{"compound": "CrSbF8", "space_group": "C2/c", "method": "r2SCAN+U", "calculated band gap [eV]": 3.69}
{"compound": "GaTeCl", "space_group": "Pnnm", "system": "2D sheet, layer number N = 1", "method": "r2SCAN+D3(BJ)", "calculated band gap [eV]": 2.72}